First-principles data

Crystal & Space group & Functional & Shear modulus [GPa] & Young's modulus [GPa] & Poisson ratio & Density [g/cm³] & Hydrostatic bulk modulus [GPa] & Universal anisotropy index \\
\hline
LaAu5Ga2Sn & P4/mmm & r2SCAN & 20.5 & 57.5 & 0.40 & 12.7 & 97.1 & 0.70 \\